First-principles data

Crystal, Space group, Functional, ΔE_hull [meV per atom], Cohesive energy (E_coh) [eV atom⁻¹], Density of states at the Fermi energy [per eV per atom], Unrenormalised electronic heat capacity coefficient [mJ/(mol K²)], ρ_calc [g cm⁻³]
Y2Zr3Ge4, P21/c, r2SCAN meta-GGA, 0.0, 5.52, 0.61, 12.87, 6.53